First-principles data

At the r2SCAN+D3(BJ)-ATM level, orthorhombic Rb$_4$I$_3$BrF$_4$ [Amm2] (+1.5% [001] uniaxial strain) (remark: without LO-TO splitting) shows a highest optical phonon frequency at Γ of 256 cm^-1.
At the r2SCAN+rVV10 level, Ag3ReCl7 [Cm] shows a largest spin magnetic moment in an atom-centered sphere of 1.71 Bohr magnetons.
According to LDA, Li2RbSb [#166] has an E$_{form}$ of -0.63 eV atom⁻¹.
According to r2SCAN, monoclinic Sc$_6$CO$_5$ [C2/m] has a C$_{11}$ of 350 GPa, a C$_{12}$ of 97.6 GPa, a C$_{13}$ of 106 GPa, a C$_{22}$ of 347 GPa, a C$_{23}$ of 108 GPa and a C$_{33}$ of 337 GPa.
At the r2SCAN+rVV10 level, CaBi2Te4 [R-3m] shows a crystallographic density D$_x$ of 6.67 g cm⁻³, an E$_{compound}$ − E$_{competing}$ phases of 23 meV per atom and a cohesive energy per atom of 3.19 eV atom⁻¹.
At the r2SCAN level, monoclinic MnPtZn$_4$ [P2$_1$/m] shows an absolute local spin moment on Mn including SOC of 3.86 Bohr magnetons.
At the r2SCAN+rVV10 level, Li2SrBi2 [P4/nmm] shows an atomic volume of 26.6 Å³/atom.
According to HSE06 + spin-orbit coupling, electron carriers in rhombohedral HgGa$_4$P$_4$Se [R3m] has a Seebeck coefficient at 900 K and a carrier concentration of 1e+18 cm⁻³ of -591 uV/K, a Seebeck coefficient at 900 K and a carrier concentration of 1e+19 cm⁻³ of -403 uV/K, a Seebeck coefficient at 900 K and a carrier concentration of 1e+20 cm⁻³ of -251 uV/K and a Seebeck coefficient at 900 K and a carrier concentration of 1e+21 cm⁻³ of -118 uV/K.